DFT results

* CsRa2LuS4 (Cmmm): r2SCAN+rVV10 conventional cell volume (16 atoms) 505.6 Å³, volume per atom 31.60 Å³
* scandium gadolinium oxide (ScGdO$_{3}$) (#156): MACE-MPA-0 (machine-learned potential) unit cell volume 64.87 Å³, number of atoms in the cell 5